First-principles data

BaMg$_2$AuAg (space group I4mm), (100) surface, 4.5 Å thick film
functional: r2SCAN
work function: 2.86 eV

BaIr$_2$Be$_2$ (space group Fddd), (111) surface
functional: r2SCAN
work function: 2.56 eV

Si$_{16}$BC$_{14}$N (space group Pmm2), (100) surface
functional: r2SCAN
work function: 4.95 eV

Ti$_3$Zn$_2$O (space group P4$_1$32), (310) surface
functional: r2SCAN
work function: 3.87 eV

Pd3CuZn (space group Cmcm), (001) surface, 6.1 Å film
functional: HISS
work function: 4.82 eV

ThMg (space group P4/nmm), (102) surface
functional: r2SCAN
work function: 3.61 eV

Mn2GaB2 (space group Cmmm), (061) surface
functional: r2SCAN
work function: 4.46 eV

ScZrTa$_2$N$_4$ (space group P$\bar{3}$m1), (10$\bar{1}$1) surface
functional: r2SCAN
work function: 3.35 eV

Sc$_5$WRu$_6$ (space group Cmmm), (010) surface, terminated by 2 Sc, with 2 Ru beneath
functional: r2SCAN
work function: 3.96 eV

IrRh2Ni2Al5 (space group R3m), (11-20) surface, 4.2 Å film
functional: HSE06
work function: 4.89 eV

Mg$_2$Pt$_4$Pd$_2$B, (101) slab, roughly 9 Å in thickness, a {111} face of the cubic parent, outermost magnesium substituted with cadmium
functional: HSE06
work function: 5.00 eV

Fe$_4$Ir (space group I4/m), (231) surface
functional: r2SCAN
work function: 4.36 eV

Ho$_2$Zn$_{17}$ (space group R$\bar{3}$m), (0001) surface, Zn-terminated, with 3 Zn beneath
functional: r2SCAN
work function: 4.42 eV

AgCd3 (space group Pmmn), (010) surface
functional: r2SCAN
work function: 4.31 eV

CuZnS$_2$ (space group I$\bar{4}$2d), (100) surface
functional: r2SCAN
work function: 5.50 eV

SrPd$_3$Al$_2$ (space group P6/mmm), (10$\bar{1}$1) surface, SrPd$_2$-terminated, with Al beneath
functional: r2SCAN
work function: 3.08 eV

Mg3Nb6O11 (space group P-3m1), (0001) surface, ending in Mg over 3 O
functional: r2SCAN
work function: 3.35 eV

La3Cu4P4O2 (space group I4/mmm), (101) surface, ending in P over Cu and La
functional: r2SCAN
work function: 4.19 eV

Er2RuIr (space group P4/mmm), (102) surface
functional: r2SCAN
work function: 3.83 eV

SnReS$_4$ (space group Pmma), atomically thin sheet, 1L nanosheet
functional: r2SCAN+rVV10
work function: 3.52 eV

ScMgAu2Si2 (space group P-6m2), (10-10) surface, ending in Sc (out of ScMg) over 2 Si
functional: r2SCAN
work function: 2.88 eV

ordered W$_{0.5}$Mo$_{0.5}$GeSi (space group Amm2), (010) surface, 6.9 Å thick film
functional: HSE06
work function: 4.38 eV

Ca$_2$NiZn (space group P2$_1$/m), (100) surface, Zn-terminated, with Ca beneath
functional: r2SCAN
work function: 3.30 eV

BaPtP (space group P213), (100) surface, ending in BaPt over P
functional: r2SCAN
work function: 2.64 eV